HSE06 run on La3ZnAlS7 in P63, Zr on La's site finished: (+1/0) level relative to the valence band maximum = 2.24 eV, (+1/0) level's depth below the conduction band minimum = 1.07 eV
HSE06 run on AgNiSbS3 in P2_12_12_1, orthorhombic, Ag on the Ni site (Ag_Ni) finished: (+1/0) level relative to the valence band maximum = 0.30 eV, (+1/0) level's depth below the conduction band minimum = 1.43 eV, (0/-1) level relative to the valence band maximum = 0.84 eV, (0/-1) level's depth below the conduction band minimum = 0.89 eV
r2SCAN with HSE06 band edges run on hexagonal Ga2S3, Zn substitutional on Ga (Zn_Ga), at (0.01, 0.33, 0), Wyckoff 6a (remark: further charges may be stable) finished: (0/-1) level relative to the valence band maximum = 0.80 eV, (0/-1) level's depth below the conduction band minimum = 2.13 eV
r2SCAN with HSE06 band edges run on MgZn3Se4 in P-43m, Al on Mg's site finished: (+1/0) level relative to the valence band maximum = 2.61 eV, (+1/0) level's depth below the conduction band minimum = 0.03 eV
HSE06 run on 2H-MoSe2, Fe substitutional on Mo (Fe_Mo) (remark: further charges may be stable) finished: (0/-1) level relative to the valence band maximum = 0.72 eV, (0/-1) level's depth below the conduction band minimum = 0.69 eV, (-1/-2) level relative to the valence band maximum = 1.02 eV, (-1/-2) level's depth below the conduction band minimum = 0.39 eV
r2SCAN with HSE06 band edges run on SrGa2As2 in P2/m, Sn on As's site, site 2n at 0.26 0.5 0.53 finished: (0/-1) level relative to the valence band maximum = 0.01 eV, (0/-1) level's depth below the conduction band minimum = 0.81 eV
HSE06 run on scheelite-type LuVO4 in I41/a, interstitial V finished: (+5/+4) level relative to the valence band maximum = 1.01 eV, (+5/+4) level's depth below the conduction band minimum = 3.16 eV, (+4/+3) level relative to the valence band maximum = 1.14 eV, (+4/+3) level's depth below the conduction band minimum = 3.03 eV, (+3/+2) level relative to the valence band maximum = 1.93 eV, (+3/+2) level's depth below the conduction band minimum = 2.24 eV
PBE0 run on monoclinic HfO2, Al–Si defect pair (Al_Hf–Si_Hf) (remark: the host may rearrange around Al_Hf–Si_Hf(+1); the host may rearrange around Al_Hf–Si_Hf(+2)) finished: (+2/+1) level relative to the valence band maximum = 0.68 eV
r2SCAN+rVV10 with HSE06 band edges run on B8 MgTe, Mg vacancy defect (Vac_Mg) finished: (+2/-2) level relative to the valence band maximum = 0.21 eV, (+2/-2) level's depth below the conduction band minimum = 1.30 eV
PBE0 run on rutile SnO2 in P4_2/mnm, tetragonal, vacancy–H defect pair (Vac_Sn–H_i) (remark: v_Sn–H_i(+1) can rearrange into a lower defect; the host may rearrange around v_Sn–H_i(+1); the host may rearrange around v_Sn–H_i(0); v_Sn–H_i can rearrange into a lower defect) finished: (+1/0) level relative to the valence band maximum = 1.75 eV
r2SCAN with HSE06 band edges run on B-Ta2O5, Ru substitutional on Ta (Ru_Ta) (remark: further charges may be stable) finished: (-1/-2) level relative to the valence band maximum = 3.18 eV, (-1/-2) level's depth below the conduction band minimum = 1.51 eV, (-2/-3) level relative to the valence band maximum = 3.73 eV, (-2/-3) level's depth below the conduction band minimum = 0.96 eV
HSE06 run on olivine Mg2GeO4, F substitutional on O (F_O), Wyckoff 8d, x = 0.16, y = 0.52, z = 0.27 (remark: further charges may be stable) finished: (+1/-1) level relative to the valence band maximum = 4.25 eV, (+1/-1) level's depth below the conduction band minimum = 1.22 eV